DFT results

Task: estimate the LDA result for hafnium titanium niobium germanide (HfTiNbGe) in P4mm, #99.
Answer: unit cell volume 66.84 Å³, number of atoms in the cell 4 and volume per atom 16.71 Å³

Q: What does r2SCAN+rVV10 give for Cs2FeCl4 in Pnma?
A: The volume of the conventional unit cell is 900.5 Å³, the number of formula units Z is 4 and the volume per atom is 32.16 Å³.

Task: estimate the LDA result for TiZr$_2$ intermetallic in P6$_3$/mmc, #194 (remark: doubtful).
Answer: unit cell volume 240.4 Å³ and number of atoms in the cell 12

Q: What does LDA give for Sr5CaAg4Li2 in C2/m?
A: The volume of the conventional unit cell (24 atoms) is 655.9 Å³.

Task: estimate the PET-OMat-S (machine-learned potential) result for indium gallium sulfide (InGaS$_3$) in R3c, #161.
Answer: conventional cell volume (hexagonal axes, Z = 6) 624.7 Å³

Task: estimate the r2SCAN result for hafnium tungsten nitride (HfW$_2$N$_4$) in Pmc2$_1$, #26.
Answer: unit-cell volume 158.1 Å³ and number of formula units Z 2

Q: What does r2SCAN+rVV10 give for rhodium telluride (RhTe$_4$) in P2$_1$/c, #14?
A: The unit cell volume (10 atoms) is 276.3 Å³.

Task: estimate the r2SCAN result for cobalt aluminum boride (Co$_3$Al$_2$B$_2$) in Cmmm, #65.
Answer: unit cell volume (14 atoms) 135.2 Å³

Q: What does r2SCAN give for strontium silver fluoride (Sr$_2$AgF$_6$) in Cmce, #64?
A: The cell volume is 564.5 Å³, the number of formula units Z is 4 and the volume per atom is 15.68 Å³.

Task: estimate the r2SCAN result for Sc$_9$Zr$_4$Re$_{23}$ intermetallic in P31m, #157.
Answer: unit-cell volume (36 atoms) 627.5 Å³ and volume per atom 17.43 Å³

Q: What does PBE give for B2 ScMg?
A: The cell volume V is 47.26 Å³ and the number of formula units Z is 1.

Task: estimate the r2SCAN result for La3CuGa3 in C2/m.
Answer: unit-cell volume 709.0 Å³ and number of atoms in the cell 28

Task: estimate the BEEF-vdW result for cobalt hafnium zirconium germanide (Co$_4$HfZrGe$_4$) in Cmmm, #65.
Answer: volume of the unit cell 293.7 Å³, number of formula units Z 2 and volume per atom 14.68 Å³

Q: What does rev-vdW-DF2 give for Ba2ZnAsSb in P21/m?
A: The cell volume V (10 atoms) is 357.0 Å³.

Task: estimate the LDA result for CoCl3 in C2/m.
Answer: volume of the conventional unit cell 296.8 Å³, number of atoms in the cell 16 and volume per atom 18.55 Å³

Q: What does PBEsol give for indium gallium aluminum oxide (In$_2$GaAlO$_6$) in Cm, #8?
A: The volume of the unit cell is 242.3 Å³ and the number of formula units Z is 2.

Task: estimate the PET-OMAD-S (machine-learned potential) result for magnesium platinum palladium boride (Mg$_2$Pt$_4$Pd$_2$B) in I4/mmm, #139.
Answer: volume of the unit cell 259.6 Å³ and number of atoms in the cell 18

Q: What does r2SCAN give for Rb4Na2BiAs in C2/m?
A: The volume of the unit cell (32 atoms) is 1271 Å³ and the volume per atom is 39.73 Å³.

Q: What does PBEsol give for Mn2SiGe in P21?
A: The cell volume (8 atoms) is 94.54 Å³.

Q: What does rev-vdW-DF2 give for HfTiGe2 in Amm2?
A: The conventional cell volume is 141.8 Å³, the number of atoms in the cell is 8 and the volume per atom is 17.73 Å³.

Task: estimate the LDA result for Nb$_2$TaS$_6$H$_3$ in Cm, #8.
Answer: volume of the unit cell 337.7 Å³, number of atoms in the cell 24 and volume per atom 14.07 Å³

Task: estimate the r2SCAN+U result for KCe(SO4)2 in P-1.
Answer: cell volume V 321.4 Å³, number of formula units Z 2 and volume per atom 13.39 Å³

Q: What does r2SCAN+D3(BJ)-ATM give for MgRb$_2$I$_2$Cl$_2$ in I4/mmm, #139?
A: The unit-cell volume (14 atoms) is 544.9 Å³ and the volume per atom is 38.92 Å³.

Task: estimate the PET-OMAD-S (machine-learned potential) result for magnesium zinc selenide (MgZnSe$_2$) in P3m1, #156.
Answer: volume of the unit cell 96.98 Å³ and number of formula units Z 1